Calculated properties

Within r2SCAN+rVV10, Ag2PbAuBr8 (#10) is found to have a centre of gravity of the occupied Au 5d states with respect to the Fermi energy of -4.59 eV, a 4p orbital population per Br atom (occupied states) of 5.4 and a centre of gravity of the occupied Br 4p states with respect to the Fermi energy of -2.58 eV.
Within r2SCAN meta-GGA, YSc2InC (#123) is found to have a centre of gravity of the occupied In 5p states with respect to the Fermi energy of -1.38 eV, a 2p orbital population per C atom (occupied states) of 3.5 and a centre of gravity of the occupied C 2p states with respect to the Fermi energy of -2.26 eV.
EuMg5Bi2Sb2 (#164) was studied in r2SCAN+rVV10, where its centre of gravity of the occupied Bi 6p states with respect to the Fermi energy equals -2.76 eV, its 5s orbital population per Sb atom (occupied states) equals 1.6, its centre of gravity of the occupied Sb 5s states with respect to the Fermi energy equals -9.78 eV, its 5p orbital population per Sb atom (occupied states) equals 4.5 and its centre of gravity of the occupied Sb 5p states with respect to the Fermi energy equals -2.84 eV.
Within r2SCAN meta-GGA, Th2CP (R-3m) is found to have a centre of gravity of the occupied P 3p states with respect to the Fermi energy of -2.78 eV.
Tl3MnSb2Se6 (#12) was studied in r2SCAN+rVV10, where its centre of gravity of the occupied Sb 5s states with respect to the Fermi energy equals -8.40 eV, its 5p orbital population per Sb atom (occupied states) equals 2.4, its 4p orbital population per Se atom (occupied states) equals 4.6 and its centre of gravity of the occupied Se 4p states with respect to the Fermi energy equals -2.76 eV.
Within r2SCAN meta-GGA, Cu2BeGeSe4 (#121) is found to have a centre of gravity of the occupied Se 4p states with respect to the Fermi energy of -4.15 eV.